Calculated properties

We ran DFT-r2SCAN on Pb3O4 (P42/mbc) and found that its mean phonon frequency (Pb) is 103 cm-1 and its mean phonon frequency (O) is 360 cm-1.

When Rb2NaMoF6 (Fm-3m, No. 225) is calculated with r2SCAN+U, the mean phonon frequency (Rb) is 78 cm-1, the mean phonon frequency (Na) is 228 cm-1, the mean phonon frequency (Mo) is 236 cm-1 and the mean phonon frequency (F) is 250 cm-1.

When Ag3Hf2F14 (P-1, No. 2) is calculated with DFT-r2SCAN, the mean phonon frequency (Ag) is 152 cm-1, the mean phonon frequency (Hf) is 167 cm-1 and the mean phonon frequency (F) is 281 cm-1.

When AgCuCdSiS4 (I-4, No. 82) is calculated with DFT-r2SCAN, the mean phonon frequency (Ag) is 73 cm-1, the mean phonon frequency (Cu) is 111 cm-1, the mean phonon frequency (Cd) is 91 cm-1, the mean phonon frequency (Si) is 377 cm-1 and the mean phonon frequency (S) is 269 cm-1.

When sulvanite Cu3NbTe4 (P-43m) is calculated with r2SCAN+rVV10, the mean phonon frequency (Cu) is 139 cm-1, the mean phonon frequency (Nb) is 209 cm-1 and the mean phonon frequency (Te) is 121 cm-1.

When CuMgRhO4 (Imma, No. 74) is calculated with DFT-r2SCAN, the mean phonon frequency (Cu) is 241 cm-1, the mean phonon frequency (Mg) is 328 cm-1, the mean phonon frequency (Rh) is 262 cm-1 and the mean phonon frequency (O) is 449 cm-1.

We ran r2SCAN+rVV10 on In2GaAs3 (I-4m2, No. 119) and found that its mean phonon frequency is 157 cm-1, its Debye temperature of the mean phonon frequency is 302 K, its widest phonon gap is 0 cm-1, its zero point energy is 29.2 meV/atom and its isochoric specific heat at 298 K is 0.270 J/(g K).